Computed values

Sr₄ScMoO₈ (P2/m, no. 10) by HSE06 → max. abs. magnetic moment per Mo atom (within atomic spheres) 0.50 Bohr magnetons
TlFe(SeO4)2 (R-3) by HSE06 → max. abs. magnetic moment per Fe atom (within atomic spheres) 4.10 Bohr magnetons
RbHgF4 (C2/c) by HSE06 → max. abs. magnetic moment per Hg atom (within atomic spheres) 0.35 Bohr magnetons, max. abs. magnetic moment per F atom (within atomic spheres) 0.18 Bohr magnetons
LiBa₂Cu₃O₆ (Fmmm, no. 69) by HSE06 → max. abs. magnetic moment per Cu atom (within atomic spheres) 0.66 Bohr magnetons, max. abs. magnetic moment per O atom (within atomic spheres) 0.20 Bohr magnetons
CsTlFe₂Cl₈ (C2/m, no. 12) by HSE06 → max. abs. magnetic moment per Fe atom (within atomic spheres) 3.94 Bohr magnetons, max. abs. magnetic moment per Cl atom (within atomic spheres) 0.14 Bohr magnetons
PbYbCuSe₃ (Cmcm, no. 63) by HSE06 → max. abs. magnetic moment per Yb atom (within atomic spheres) 0.93 Bohr magnetons
CaCuSi4O10 (P4/ncc) by HSE06 → max. abs. magnetic moment per Cu atom (within atomic spheres) 0.77 Bohr magnetons
GeVO₂ (C2/m, no. 12) by HSE06 → max. abs. magnetic moment per V atom (within atomic spheres) 1.50 Bohr magnetons
CaCu₃O₄ (Pm-3n, no. 223) by HSE06 → max. abs. magnetic moment per Cu atom (within atomic spheres) 0.67 Bohr magnetons
Li₃Mg₂PdO₆ (C2/m, no. 12) by HSE06 → max. abs. magnetic moment per Pd atom (within atomic spheres) 0.30 Bohr magnetons, max. abs. magnetic moment per O atom (within atomic spheres) 0.11 Bohr magnetons
KMn5Br12 (C2/m) by HSE06 → max. abs. magnetic moment per Mn atom (within atomic spheres) 4.58 Bohr magnetons
AgCrO4 (C2/m) by HSE06 → max. abs. magnetic moment per Ag atom (within atomic spheres) 0.52 Bohr magnetons
Al2TiI6Br2 (C2/m) by HSE06 → max. abs. magnetic moment per Ti atom (within atomic spheres) 1.63 Bohr magnetons
Bi₃O₂(PO₄)₂ (P-1, no. 2) by HSE06 → max. abs. magnetic moment per O atom (within atomic spheres) 0.12 Bohr magnetons
Ba2CrNbO6 (P63/mmc) by HSE06 → max. abs. magnetic moment per Cr atom (within atomic spheres) 2.38 Bohr magnetons
Cs₂PtAs (Amm2, no. 38) by HSE06 → max. abs. magnetic moment per Pt atom (within atomic spheres) 0.24 Bohr magnetons, max. abs. magnetic moment per As atom (within atomic spheres) 0.16 Bohr magnetons
TlMgRu2O8 (C2/m) by HSE06 → max. abs. magnetic moment per Ru atom (within atomic spheres) 0.62 Bohr magnetons, max. abs. magnetic moment per O atom (within atomic spheres) 0.18 Bohr magnetons
monoclinic CoC₂O₄·2H₂O by HSE06 → max. abs. magnetic moment per Co atom (within atomic spheres) 2.65 Bohr magnetons
C10H8Br2CuN2 (C2/c) by HSE06 → max. abs. magnetic moment per Cu atom (within atomic spheres) 0.66 Bohr magnetons
C10H26Co3N4O20P4 (P-1) by HSE06 → max. abs. magnetic moment per Co atom (within atomic spheres) 2.64 Bohr magnetons
C₂₄H₂₀CuN₁₄O₆ (P-1, no. 2) by HSE06 → max. abs. magnetic moment per Cu atom (within atomic spheres) 0.73 Bohr magnetons
Mg₂NiO₃ (C2/m, no. 12) by HSE06 → max. abs. magnetic moment per Ni atom (within atomic spheres) 1.71 Bohr magnetons
RbWO(P₂O₇) (P2₁/c, no. 14) by HSE06 → max. abs. magnetic moment per W atom (within atomic spheres) 0.34 Bohr magnetons
Ho₂Cu(SO₄)₂(TeO₃)₂ (P-1, no. 2) by HSE06 (remark: 4f moments left out) → max. abs. magnetic moment per Cu atom (within atomic spheres) 0.76 Bohr magnetons
AgFeF₄ (Pmna, no. 53) by HSE06 → max. abs. magnetic moment per Fe atom (within atomic spheres) 4.06 Bohr magnetons, max. abs. magnetic moment per F atom (within atomic spheres) 0.11 Bohr magnetons
LiPbCrCl6 (P-31c) by HSE06 → max. abs. magnetic moment per Cr atom (within atomic spheres) 2.77 Bohr magnetons
RbK₂Cu₂Cl₇ (I4/mmm, no. 139) by HSE06 → max. abs. magnetic moment per Cu atom (within atomic spheres) 0.69 Bohr magnetons
RbKFeBr₄ (P-1, no. 2) by HSE06 → max. abs. magnetic moment per Fe atom (within atomic spheres) 3.53 Bohr magnetons
Fe2Ge3O8 (C2/m) by HSE06 → max. abs. magnetic moment per Fe atom (within atomic spheres) 3.38 Bohr magnetons
CaBiCoO₅ (P2₁/c, no. 14) by HSE06 → max. abs. magnetic moment per Co atom (within atomic spheres) 2.93 Bohr magnetons, max. abs. magnetic moment per O atom (within atomic spheres) 0.23 Bohr magnetons
RbLiHg₂F₈ (P-1, no. 2) by HSE06 → max. abs. magnetic moment per Hg atom (within atomic spheres) 0.35 Bohr magnetons, max. abs. magnetic moment per F atom (within atomic spheres) 0.18 Bohr magnetons
NiAsO4·H2O (C2/c) by HSE06 → max. abs. magnetic moment per Ni atom (within atomic spheres) 0.94 Bohr magnetons